Calculated properties

According to r2SCAN meta-GGA, Co2NiAl4 [No. 123] has a volume of 12.9 Å³/atom.